Computed values

## Sb-doped MoSi2(110)/Si(001) interface (Sb on Si site), 0.56×10¹⁴ atoms/cm²
r2SCAN results
remark: an idealized interface; this method failed its lab check
change in electron barrier height upon doping: -0.05 eV